At the GGA-PBE level, LiC [Immm] shows a cell volume V of 95.13 Å³, a number of formula units Z of 4 and a volume per atom of 11.89 Å³.
According to r²SCAN, Gd3CdO [R-3m] has a volume of the unit cell (hexagonal axes, Z = 3) of 339.5 Å³.
According to GGA-PBE, BeRhEr [Pnma] has a volume of the conventional unit cell of 197.8 Å³ and a number of formula units Z of 4.
At the PET-OMat-S (machine-learned potential) level, NbTi2HfN4 [P2/m] shows a conventional cell volume (8 atoms) of 84.02 Å³.
At the r2SCAN+D4 level, BiCl [C2/m] shows a unit cell volume (16 atoms) of 509.1 Å³ and a volume per atom of 31.82 Å³.
According to PBE+U, Ga2Co4O7 [P63/mmc] has a unit cell volume (Z = 2) of 302.6 Å³.
At the r2SCAN+D3(BJ)-ATM level, Al2SeSBr2 [P-1] shows a unit cell volume of 330.4 Å³ and a number of formula units Z of 2.
According to PET-OMat-S (machine-learned potential), AlGaO3 [R3c] has a unit cell volume (hexagonal axes, 30 atoms) of 281.5 Å³.
According to GGA-PBEsol, Ga2In2Cd4SrBa [Amm2] has a volume of the unit cell of 506.2 Å³ and a number of formula units Z of 2.
According to r²SCAN, Li3Mn2NiAs3 [P4/nmm] has a cell volume (18 atoms) of 297.0 Å³.
At the r²SCAN level, Zr3LiN4 [R-3m] shows a unit cell volume (hexagonal axes, Z = 6) of 597.6 Å³.
According to HSE03, GaAlLa2 [Pm] has a unit cell volume of 116.1 Å³ and a number of formula units Z of 1.
At the r²SCAN level, AlGaMn [P4/nmm] shows a unit cell volume (6 atoms) of 89.34 Å³.
At the r²SCAN level, BiHg2Br [R-3m] shows a unit cell volume (hexagonal axes) of 362.9 Å³ and a number of atoms in the cell of 12.
According to HSE12, TiPdSn [P63/mmc] has a cell volume of 103.8 Å³ and a number of atoms in the cell of 6.
According to r²SCAN, SnZr4SbN2 [P-6m2] has a unit cell volume of 139.4 Å³ and a number of atoms in the cell of 8.
At the r²SCAN level, Al3In2As5 [Cm] shows a unit cell volume of 498.7 Å³ and a number of formula units Z of 2.
According to GGA-PBE, NiAs2 [C2/c] has a volume of the conventional unit cell of 219.5 Å³ and a number of formula units Z of 4.
At the GGA-PBEsol level, Nb11RuSi24 [C222] shows a unit cell volume of 1024 Å³, a number of atoms in the cell of 72 and a volume per atom of 14.22 Å³.
At the HSE level, Ga2NAs [P3m1] shows a volume of the unit cell of 133.4 Å³ and a number of formula units Z of 2.
According to GGA-PBEsol, GeSiO4 [P-421m] has a volume of the conventional unit cell of 103.5 Å³, a number of formula units Z of 2 and a volume per atom of 8.625 Å³.
According to rev-vdW-DF2, PbSnTe2 [R-3m] has a volume of the conventional unit cell (hexagonal axes, Z = 3) of 402.1 Å³.
According to r2SCAN+U, WMnNaCl6 [R3] has a volume of the unit cell (hexagonal axes, 27 atoms) of 649.9 Å³.
According to HSE, HgCdZnSe2Te [Cm] has a cell volume (24 atoms) of 695.5 Å³ and a volume per atom of 28.98 Å³.